DFT results

Crystal  Method  Remark  Result
Ge/Si0.5Ge0.40625Sn0.09375 heterostructure (substrate: Ge(001))  HSE06 + spin-orbit coupling  -  valence-band edge of Ge above that of Si0.5Ge0.40625Sn0.09375 0.255 eV; theoretical energy gap of Ge 0.716 eV; theoretical energy gap of Si0.5Ge0.40625Sn0.09375 0.768 eV
KSb0.75Nb0.25O3/LaGaO3 heterostructure (substrate: SrTiO3(001))  a dielectric-dependent hybrid + spin-orbit coupling  -  valence-band edge of KSb0.75Nb0.25O3 above that of LaGaO3 -0.622 eV; theoretical energy gap of KSb0.75Nb0.25O3 3.645 eV; theoretical energy gap of LaGaO3 5.777 eV
AlN/Ga0.3125Al0.6875N heterostructure (substrate: AlN(0001))  HSE06 + spin-orbit coupling  this method failed a lab check: barrier for holes  valence-band edge of AlN above that of Ga0.3125Al0.6875N -0.277 eV
β-Ga1.75In0.25O3/β-In0.5Al0.5GaO3 heterostructure (substrate: β-Ga2O3(010))  a dielectric-dependent hybrid + spin-orbit coupling  this method failed a lab check: barrier for holes  valence-band edge of β-Ga1.75In0.25O3 above that of β-In0.5Al0.5GaO3 -0.257 eV
Hg0.1875Zn0.25Cd0.5625S/Ge heterostructure (substrate: GaAs(110))  HSE06 + spin-orbit coupling  -  valence-band edge of Hg0.1875Zn0.25Cd0.5625S above that of Ge -1.67 eV; theoretical energy gap of Hg0.1875Zn0.25Cd0.5625S 1.90 eV; theoretical energy gap of Ge 0.711 eV
β-Al0.5In0.25Ga1.25O3/β-Ga0.5Al1.5O3 heterostructure (substrate: β-Al0.25Ga1.75O3(010))  a dielectric-dependent hybrid + spin-orbit coupling  this method failed a lab check: barrier for holes  valence-band edge of β-Al0.5In0.25Ga1.25O3 above that of β-Ga0.5Al1.5O3 0.242 eV
KSbO3/Ca0.5Sr0.5TiO3 heterostructure (substrate: Ca0.5Sr0.5TiO3(001))  a dielectric-dependent hybrid + spin-orbit coupling  -  valence-band edge of KSbO3 above that of Ca0.5Sr0.5TiO3 -0.968 eV; theoretical energy gap of KSbO3 2.006 eV; theoretical energy gap of Ca0.5Sr0.5TiO3 3.646 eV
PbSn0.25Zr0.75O3/KTaO3 heterostructure (substrate: LaScO3(001))  a dielectric-dependent hybrid + spin-orbit coupling  -  valence-band edge of PbSn0.25Zr0.75O3 above that of KTaO3 0.728 eV; theoretical energy gap of PbSn0.25Zr0.75O3 3.49 eV; theoretical energy gap of KTaO3 3.65 eV